First-principles data

At the PBEsol level, Fe7Ir (space group P4/mmm) shows a current-weighted electron mean free path at room temperature of 7.8 nm and a spin polarisation of the current towards the majority spin of -20 %.
At the r²SCAN + SOC level, CB electrons in AgAlGeS4 (space group I-4) shows a S (600 K, doping 1e+18 cm⁻³) of -750 μV K⁻¹, a S (600 K, doping 1e+19 cm⁻³) of -552 μV K⁻¹, a S (600 K, doping 1e+20 cm⁻³) of -354 μV K⁻¹ and a S (600 K, doping 1e+21 cm⁻³) of -163 μV K⁻¹.
According to r2SCAN, Cd2PdF8 (space group C2/m) has an electron effective mass along the b axis of 3.1 mₑ and an electron m* (∥ a) of 5.7 mₑ.
According to HISS, LaGa2 (space group P6/mmm) (-2% uniaxial strain along [1-100]) has an electronic density of states near the Fermi level (within about 0.2 eV) of 0.382 states/eV per atom, a ⟨v_F⟩ of 6.449 10⁵ m/s, an energy difference ΔE with respect to the unstrained lattice of 5.157 meV per atom and a uniaxial stress σ (positive in tension) of -3.560 GPa.
According to HSE06, a H interstitial in Y2S3 (space group Pnma) has a charge-state transition level (+/-) referenced to the VBM of 1.25 eV and a charge-state transition level (+/-) under the CBM of 0.21 eV.
At the r2SCAN level, YPd14Bi (space group P4/mmm) shows a Fermi-level density of states g(E_F) in the presence of SOC of 1.04 per eV per atom.
According to r²SCAN+U, CoPtO2 delafossite (at 300 K) has a 50% thermal conductivity accumulation frequency of 107 1/cm and a 90% thermal conductivity accumulation frequency of 293 1/cm.
According to r2SCAN, MgPd2In (space group P4/mmm) has a position of the reflectivity dip of 390 nm and a reflectance at the dip of 31 %.